Simulation summary

Co5Ge [Cmmm] by BEEF-vdW → volume of the conventional unit cell 136.5 Å³, number of formula units Z 2
Au3Ti6N4 [P3m1, trigonal] by DFT-r2SCAN → volume of the conventional unit cell (13 atoms) 161.8 Å³
Fe2As2O7 [C2/m, monoclinic] by PET-OMat-S (machine-learned potential) (remark: doubtful: it relaxed to a cell whose proportions differ from the given one's by over 8%) → cell volume V (Z = 2) 281.8 Å³
Na3HgBi [R3m, rhombohedral] by r²SCAN+rVV10 → volume of the unit cell (hexagonal axes) 393.8 Å³, number of formula units Z 3, volume per atom 26.25 Å³
Ti3VO8 [C2/m, monoclinic] by SevenNet-l3i5 (machine-learned potential) → unit cell volume 254.7 Å³, number of formula units Z 2
TlF [Fm-3m] by PET-OMAD-S (machine-learned potential) → unit cell volume 168.2 Å³, number of formula units Z 4, volume per atom 21.02 Å³
Mg3CdGe2Si2N8 [P1, triclinic] by DFT-PBEsol → cell volume (16 atoms) 184.4 Å³
perovskite KCoF3 by vdW-DF-cx → conventional cell volume 66.75 Å³, number of formula units Z 1
K2TlBiCl6 [P2_1/c, monoclinic] by r²SCAN+rVV10 → unit cell volume (20 atoms) 620.4 Å³
RbBeSb [Pnma] by DFT-r2SCAN → conventional cell volume 380.5 Å³, number of formula units Z 4, volume per atom 31.71 Å³
CsCl-type RbI [Pm-3m, cubic] by SevenNet-0+D3(BJ) (machine-learned potential) → unit cell volume (2 atoms) 83.49 Å³
CuTa2Te4 [C2/m, monoclinic] by DFT-r2SCAN → unit cell volume (14 atoms) 334.2 Å³, volume per atom 23.87 Å³